Simulation summary

r²SCAN gives CeIr₃B₂ in P6/mmm, #191 a magnetization of 0.12 T and a spin polarization at the Fermi level of 14 %.
LDA predicts that Ga₃Al₂N₄Sb in Cm, #8 has a theoretical E_gap of 0.00 eV.
HSE06 gives La₂CoSi in R3m, #160 an E_f of -0.37 eV atom⁻¹.
HSE06 predicts that Ag₂CdPuO₆ in R-3, #148 has a theoretical E_gap of 0.00 eV.
HSE06+D3(BJ) gives CuC₂N₃ in Cmcm, #63 a threshold energy for strong absorption (10 per micrometer) of 3.871 eV, a reflectance R at λ = 589 nm of 13.19 %, a 589 nm refractive index of 2.140, an Im(ñ) at 589 nm of 0.000, a 193 nm refractive index of 2.185 and an Im(ñ) at 193 nm of 1.327.
r2SCAN+rVV10 predicts that KMnVTe₃ in P2₁/m, #11 has a principal component of the electric field gradient at the potassium site of -0.33 ×10²¹ V/m², a quadrupole asymmetry parameter for potassium of 0.04, an abs(C_Q) for K of 0.481 MHz, a highest nuclear quadrupole resonance frequency of potassium of 0.241 MHz, a principal component of the electric field gradient at the manganese site of -1.96 ×10²¹ V/m² and a quadrupole asymmetry parameter for manganese of 0.14.
r2SCAN+rVV10 gives amorphous HfO₂-Ta₂O₅-GeO₂ (molar ratio 50.3:22.7:27) (remark: a learned potential made the glass) a harmonic lattice specific heat C_V at 500 K of 0.365 J/(g K) and a harmonic lattice specific heat C_V at 600 K of 0.379 J/(g K).
HSE06 + SOC predicts that electrons in Mg2CdO3 in Cc has a thermopower at 300 K for a doping level of 1e+18 cm⁻³ of -352 μV K⁻¹, a thermopower at 300 K for a doping level of 1e+19 cm⁻³ of -167 μV K⁻¹ and a thermopower at 300 K for a doping level of 1e+20 cm⁻³ of -47 μV K⁻¹.
WC gives Si5C in I-4m2 (+0.75% biaxial strain in the (001) plane) a N(E) within ~0.2 eV of E_F of 0.049 states/eV per atom.
HSE06 predicts that KScO₂ in P6₃/mmc, #194 (under 10 GPa) has a unit-cell edge length a of 3.144 Å, a lattice parameter c of 11.87 Å, a theoretical density of 3.793 g/cm^3, an avg. NN distance r_NN of 2.239 Å and a ⟨d⟩ from the Sc site to its 6 NNs of 2.113 Å. When KScO2 (α-NaFeO2 type, R-3m) at ambient pressure is measured, the density is 3.46 g/cm³ (powder).
BEEF-vdW gives Bi₃Se₄ in R-3m, #166 a N(E) within ~0.4 eV of E_F of 0.372 states/eV per atom.
r²SCAN gives Ni₅Ge₃ in Cmmm, #65 a worst-axis resistivity scaling figure of merit ρ_0 × λ of 15.1 ×10⁻¹⁶ Ω m².